Simulation summary

Formula  Symmetry  Case  Theory  Remark  Result
Sr2RhPtZn  Imm2  -  DFT (r2SCAN)  metallic, and in good metals electrons carry most of the heat  ratio of bulk modulus to shear modulus 2.28; longitudinal sound velocity 3.77 km/s; shear sound velocity 1.99 km/s; mean sound speed 2.22 km/s; θ_Debye 233 K; κ_L,min 0.53 W/(m·K)
BaMn(PO4)F2  P21/c, #14  -  r2SCAN+U  -  bulk modulus B_0 76 GPa
chromium arsenate (CrAsO4)  Imma, #74  (100) face, outermost layer 2 O (out of 3 O), subsurface 2 O, Cr2As2, 2 O, 3 O and CrAsO2, from the bulk band edges  hybrid DFT (HSE06)  -  surface EA 4.0 eV
Rb2GaNpBr6  P21/c  -  r2SCAN+U  -  average partial charge on rubidium by Bader partitioning 0.87 e; average partial charge on gallium by Bader partitioning 0.70 e; average partial charge on neptunium by Bader partitioning 1.98 e; average partial charge on bromine by Bader partitioning -0.74 e
PbZn6In8Se20  I-4, #82  silver in an interstitial position (Ag(i))  DFT (r2SCAN)  -  interstitial silver binding energy 0.27 eV; change in cell volume induced by one extra silver atom 34.3 Å³; change in total magnetization of the cell upon insertion of one Ag atom 0.99 μ_B
Hf4N3  C2/m, #12  -  DFT (r2SCAN)  -  shortest N–neighbor distance in the first coordination shell 2.205 Å; maximum first-shell N–neighbour separation r_max 2.271 Å
NaSr2AsO4  Pmn21, #31  -  hybrid DFT (HSE06)  -  calculated direct band gap 4.62 eV; calculated density 4.45 g/cc; energy above the lowest-energy combination of other phases -8 meV atom⁻¹
CaRhP2O7  Imma, #74  -  DFT (r2SCAN)  -  shortest P–O distance 1.48 Å; shortest Rh–O distance 2.03 Å; shortest Ca–O distance 2.32 Å
AuCd2Ga  R3m, #160  at the lattice parameters of AuIn2Ga  DFT (r2SCAN)  -  density of states within about 0.2 eV of the Fermi energy 0.375 states/eV per atom; ⟨v_F⟩ 10.13 10⁵ m/s; unscreened plasma energy averaged over polarisation directions 7.113 eV; in-plane Drude plasma frequency 7.047 eV; unscreened plasma frequency along c 7.243 eV; direction-averaged ρλ 11.13 10⁻¹⁶ Ω m²
Am6TeO12  R-3, #148  -  DFT (r2SCAN)  -  spin splitting between the valence band edges 3.00 eV; spin splitting between the conduction band edges 0.74 eV
CsLaSeTe  R3m, #160  -  DFT (LDA)  -  electron effective mass m* 0.55 m₀
Cu2ZnSiSSe3  Cm, #8  -  PET-OMat-S (machine-learned potential)  -  bulk modulus B_0 67 GPa
Y3IrO6  R-3, #148  -  DFT (r2SCAN)  -  volume per atom 13 Å³ per atom
Ta3C2  R-3m, #166  neutral carbon vacancy defect (Vac(C)), C-rich growth conditions  DFT (r2SCAN)  -  ΔE_f 1.5 eV
Ti3Mo  Fm-3m, #225  -  DFT (r2SCAN)  -  net magnetization 0.7 μB per atom
Ba2Au3InBi4  P-4m2, #115  -  r2SCAN+rVV10  -  DOS at the Fermi level 0.29 per eV per atom
Ca3Sc3Sn2TaO14  P321, #150  -  DFT (r2SCAN)  -  electron effective mass m* 0.58 m₀
CsLiBr2  P4/nmm, #129  electron carriers  r2SCAN + spin-orbit coupling  -  maximum PF/τ at 300 K 2.5 ×10¹⁰ W/(m K² s); maximum PF/τ at 600 K 9.0 ×10¹⁰ W/(m K² s); maximum PF/τ at 900 K 19 ×10¹⁰ W/(m K² s)
SrYCuTeS2  Cmcm, #63  -  r2SCAN+rVV10  elastically unstable  second-order elastic constant C11 132 GPa; second-order elastic constant C12 31.4 GPa; second-order elastic constant C13 13.2 GPa; second-order elastic constant C22 65.5 GPa; second-order elastic constant C23 23.2 GPa; second-order elastic constant C33 89.3 GPa
Ag6Al(001) surface  C2/m, #12  18.8 Å thin film  LDA (VWN)  -  density of states within about 0.2 eV of the Fermi energy 0.289 states/eV per atom
samarium stannate (Sm2Sn2O7)  Fd-3m, #227  -  DFT (r2SCAN)  -  calculated density 7.41 g/cc; energy above the lowest-energy combination of other phases -110 meV atom⁻¹
SrRh2Sb2  I4/mmm, #139  -  DFT (r2SCAN)  -  volume per atom 23 Å³ per atom
γ-Ge3N4  Fd-3m  Ge vacancy, site 16d at 0.5 0.5 0.5, in equilibrium with the phases into which the crystal would decompose  r2SCAN with HSE06 band edges  -  ΔE_f(q = -3) with the Fermi energy at the VBM 12.67 eV; ΔE_f(q = -4) with the Fermi energy at the VBM 14.96 eV
AcCu2Zn9(312) surface  I41/amd, #141  -  DFT (r2SCAN)  -  surface formation energy 1.3 J/m²
Cm4VO4Se4  C2/m, #12  -  DFT (r2SCAN)  -  size of the spin moment μ_S per curium atom with spin-orbit interaction included 6.16 μ_B; V-projected spin moment magnitude from a calculation with spin-orbit coupling 0.80 μ_B
Sr3P2O8(01-12) [R-3m]/Ba2ZnSb2(110) [Ibam], fit 2  -  -  r2SCAN+rVV10 with HSE06 band edges  -  valence-band edge of the film above that of the substrate -4.60 eV; conduction-band edge of the film above that of the substrate 2.32 eV
PdPt2Au  R-3m, #166  -  DFT (r2SCAN)  the magnetic order is undecided  largest site-resolved magnetic moment 0.27 μ_B; μ_0M_s 0.11 T; absolute DOS spin polarization at E_F 19 %; E(lowest non-FM order) − E(FM) 0.0 meV per magnetic atom
Ca2BN2Cl  Pnma, #62  -  DFT (r2SCAN)  -  Ca RMS displacement per axis at 0 K 0.050 Å; B RMS displacement per axis at 0 K 0.060 Å; N RMS displacement per axis at 0 K 0.062 Å; Cl RMS displacement per axis at 0 K 0.057 Å
columbite-type magnesium metavanadate  -  hydrogen in an interstitial position (H(i))  r2SCAN with HSE06 band edges  -  ZPL energy for hole capture by the 0 charge state 2.61 eV; reorganization energy for hole capture by the q = 0 defect 0.87 eV; average phonon energy ⟨ħω⟩ for hole trapping at a defect of charge 0 85 meV; lower bound on the HR factor for hole capture at charge 0 10.2; classical barrier for nonradiative hole capture in charge state 0 0.88 eV; peak emission energy E_em for hole capture at charge 0 (if radiative) 1.75 eV
ZrNbCN  Pmm2, #25  -  MS1  -  density of states within about 0.4 eV of the Fermi energy 0.317 states/eV per atom
IrSeI  C2/m, #12  -  hybrid DFT (HSE06)  -  calculated VBM–CBM gap 1.6 eV
InAl2P3  Imm2  -  DD-RSH-CAM with spin-orbit coupling  -  calculated bandgap difference (lowest direct − fundamental, DD-RSH-CAM) 0.12 eV